When Fe3Co4Rh in P4/mmm is calculated with r2SCAN, the volume dependence of the magnetic moment, ∂ln m/∂ln V is 0.47 and the bulk modulus (K) is 200 GPa.
When tetragonal Er1 Ga4 Ti2 in I4/mmm is calculated with r2SCAN (remark: 4f moments left out), the volume dependence of the magnetic moment, ∂ln m/∂ln V is 1.25 and the bulk modulus (K) is 104 GPa.